First-principles data

Ta11Mo (Cmmm) by EAM (force field) (remark: without LO-TO splitting) -> highest optical phonon frequency at Γ 184 1/cm
RhIr2Mg3 (P4/mmm, tetragonal) by hybrid DFT (HSE06) (remark: without LO-TO splitting) -> highest optical phonon frequency at Γ 343 1/cm
HfTiSi (P4/nmm, tetragonal), +1.6% uniaxial strain parallel to [110] by DFT (r2SCAN) (remark: without LO-TO splitting) -> highest optical phonon frequency at Γ 363 1/cm
ZrTeSeS (P21/m) by r2SCAN+rVV10 (remark: without LO-TO splitting) -> highest optical phonon frequency at Γ 322 1/cm
Sr2NbO4 (I4/mmm, tetragonal) by HSEsol (remark: without LO-TO splitting) -> highest optical phonon frequency at Γ 640 1/cm
InAuCu2Sn8 (I4/mmm, tetragonal) by SevenNet-l3i5 (machine-learned potential) (remark: without LO-TO splitting) -> highest optical phonon frequency at Γ 129 1/cm
CaAu2AgZn2 (P-3m1, trigonal), (0001) plane strained biaxially by -1% by hybrid DFT (HSE06) (remark: without LO-TO splitting) -> highest optical phonon frequency at Γ 185 1/cm
SrMnN2 (P21/c, monoclinic) by r2SCAN+U (remark: without LO-TO splitting) -> highest optical phonon frequency at Γ 676 1/cm
SrLa3Ni2O8 (Amm2, orthorhombic) by r2SCAN+U (remark: has imaginary modes; without LO-TO splitting) -> highest optical phonon frequency at Γ 675 1/cm
Mn5Rh (P-62m) by DFT (r2SCAN) (remark: without LO-TO splitting) -> highest optical phonon frequency at Γ 277 1/cm
NbIrCo (P63/mmc), +1.2% uniaxial strain along [11-20] by DFT (r2SCAN) (remark: without LO-TO splitting) -> highest optical phonon frequency at Γ 247 1/cm
SrPb2Te3 (P-3m1, trigonal) by DFT (r2SCAN) (remark: without LO-TO splitting) -> highest optical phonon frequency at Γ 137 1/cm